Simulation summary

compound, space group, functional, result
RuCuAl2, "Fm-3m, #225", HSE06, unit cell volume 209.7 Å³; number of formula units Z 4
SrBi2O6, "P-31m, #162", PET-OMAD-S (machine-learned potential), unit cell volume (Z = 1) 143.5 Å³